DFT results

With anisotropic Eliashberg theory in r²SCAN, we obtain for MoGe (P213, cubic) (spin-orbit: if heavy) a Tc (anisotropic Eliashberg, r2SCAN, any SOC correction included) of 9.6 K.
With anisotropic Eliashberg theory in r²SCAN, we obtain for SrSi2 (P63/mmc, hexagonal) (spin-orbit: if heavy) a Tc (anisotropic Eliashberg, r2SCAN, any SOC correction included) of 0.6 K.